Calculated properties

formula & symmetry & system & functional & remark & computed smallest valence-to-conduction band gap at the same k-point [eV] \\
\hline
HgCd2Mg2Se5 & Imm2, #44 & - & CAM-B3LYP+SOC & - & 4.167 \\
C16H14IN3Te2 & P1, #1 & - & rVV10 & - & 2.001 \\
Pb3SO4I2 & Amm2, #38 & - & r2SCAN & - & 1.740 \\
AgK3O2 & Ibam, #72 & - & HISS+SOC & - & 3.650 \\
TiZr2S3Se3 & Cm, #8 & two-dimensional (2D) nanosheet, 2 layers & HSEsol & - & 0.965 \\
Ba3OS2 & P-3m1 & +1.6% uniaxial strain along [1-100] & B1WC & - & 3.174 \\
GaInSSe2 & R3m, #160 & two-dimensional (2D) nanosheet, 1 layer & HSEsol & - & 1.296 \\
Zn3CdBe4Te8 & P3m1, #156 & - & HSE06 & - & 2.351 \\
SiCl3 & R-3, #148 & +1.5% shear strain between [1-100] and [11-20] & LDA & doubtful: the k-points may have missed a band edge, or a crossing of bands & 5.016 \\
Al3Ga4PAs6 & R3m, #160 & - & HSE06 & - & 1.821 \\
In2LiNaTe4 & I-4, #82 & - & HSE06 & - & 2.171 \\
ZnHgCd2Se3S & Pmm2, #25 & -2.4% biaxial strain in the (001) plane & LDA & doubtful: the gap is so narrow that the bands may be crossed or inverted & 0.060 \\